Ca2SSe in R-3m, No. 166, valence-band holes | r²SCAN + SOC | highest power factor over relaxation time (with a coefficient of at least 100 microvolt per K, 300 K): 5.2 ×10¹⁰ W/(m K² s)